| crystal | symmetry | case | method | density of states within about 0.2 eV of the Fermi level [states/eV per atom] |
|---|---|---|---|---|
| monoclinic TaMoS2Se2 | #10 | sheet, 1 layer | LDA | 0.547 |